DFT results

| Crystal | Symmetry | Functional | Mass density [g/cm3] | Energy relative to the most stable decomposition products [meV per atom] | Cohesive energy [eV atom⁻¹] |
|---|---|---|---|---|---|
| Nb2O2(Se2O5)(SeO3)2 | Pc | r2SCAN+rVV10 | 4.40 | -14 | 4.80 |